Calculated properties

Compound	Symmetry	Theory	Magnetic moment per atom [μB/atom]
NaAgF3	P21/c	r2SCAN	0.00